According to DFT (PBEsol), GaAlNAs [P3m1] has a unit-cell volume of 65.95 Å³, a number of atoms in the cell of 4 and a volume per atom of 16.49 Å³.

According to r²SCAN+D3(BJ), C27H20OS2 [#2] has a cell volume V of 1021 Å³, a number of formula units Z of 2 and a volume per atom of 10.21 Å³.

At the PET-OMat-S (machine-learned potential) level, Zr2Ru3Si [#166] shows a unit cell volume (hexagonal axes) of 291.8 Å³, a number of atoms in the cell of 18 and a volume per atom of 16.21 Å³.

At the WC level, V2BC [#38] shows a unit-cell volume (Z = 2) of 68.19 Å³.

According to DFT (PBEsol), Ni2Ag3 [#166] has a conventional cell volume (hexagonal axes) of 212.6 Å³, a number of atoms in the cell of 15 and a volume per atom of 14.17 Å³.

At the SevenNet-l3i5 (machine-learned potential) level, AgHg2BSe2S2 [#31] shows a volume of the unit cell of 374.6 Å³ and a number of formula units Z of 2.

At the DFT (PBE) level, face-centered cubic Ba shows a unit cell volume (4 atoms) of 255.1 Å³.

At the AM05 level, Mg2HgZn2S5 [#160] shows a conventional cell volume (hexagonal axes, 30 atoms) of 655.0 Å³ and a volume per atom of 21.83 Å³.

At the DFT (PBEsol) level, NaMg2GaO4 [I-42m] shows a unit cell volume of 198.1 Å³, a number of atoms in the cell of 16 and a volume per atom of 12.38 Å³.

At the MACE-MPA-0 (machine-learned potential) level, KRbLi2Cd2O4 [#8] shows a volume of the conventional unit cell (20 atoms) of 315.3 Å³.

According to GFN1-xTB (tight binding), BAl3P4 [#9] has a volume of the conventional unit cell (Z = 4) of 607.9 Å³.

According to r2SCAN meta-GGA, YSc2AlN4 [#65] has a cell volume V of 183.2 Å³ and a number of atoms in the cell of 16.